Calculated properties

Within r²SCAN, TiCu$_{2}$P (space group I4$_{1}$/amd) is found to have a bulk elastic modulus of 168 GPa.